First-principles data

rhombohedral ordered NiGe0.25Si0.75 [R3] was studied in PET-OMat-S (machine-learned potential), where its volume of the conventional unit cell (hexagonal axes, 24 atoms) equals 284.9 Å³ and its volume per atom equals 11.87 Å³. Within MACE-MPA-0 (machine-learned potential), delta-Pd2Al3 [P-3m1] is found to have a volume of the conventional unit cell (5 atoms) of 80.91 Å³. Within PET-OMAD-S (machine-learned potential), monoclinic ordered Sc2S0.5Te2.5 [C2/m] is found to have a volume of the conventional unit cell (20 atoms) of 524.6 Å³. monoclinic ordered W0.5Mo0.5O3 [Pm] was studied in rVV10, where its volume of the conventional unit cell (8 atoms) equals 102.9 Å³. Within r2SCAN, hardystonite (Ca2ZnSi2O7) is found to have a volume of the conventional unit cell (24 atoms) of 304.6 Å³. tetragonal ZnAlGeN3 [I-42d] was studied in r2SCAN, where its volume of the conventional unit cell (48 atoms) equals 528.0 Å³ and its volume per atom equals 11.00 Å³. tetragonal Sc3TaRh12 [P4/mmm] was studied in r2SCAN, where its volume of the conventional unit cell (Z = 1) equals 235.4 Å³. Within r2SCAN+rVV10, rhombohedral ordered In0.5Al0.5TiSb2 [R3m] is found to have a volume of the conventional unit cell (hexagonal axes, 24 atoms) of 679.9 Å³ and a volume per atom of 28.33 Å³.